First-principles data

Task: estimate the DFT-LDA result for Pb₄SSeTe₂ (#6).
Answer: unit cell volume 246.8 Å³ and number of formula units Z 1